Calculated properties

formula  symmetry  functional  result
orthorhombic tridymite (SiO2)  C2221  BLYP  volume of the conventional unit cell 392.7 Å³; number of formula units Z 8
ZrHfN2  C2/m, No. 12  DFT (PBE)  unit cell volume (8 atoms) 95.27 Å³
ZnAl2N  Cmcm, No. 63  PET-OMat-S (machine-learned potential)  unit-cell volume (Z = 4) 196.5 Å³
SrBaSi  Pnma, No. 62  DFT (PBEsol)  unit-cell volume 413.8 Å³; number of formula units Z 4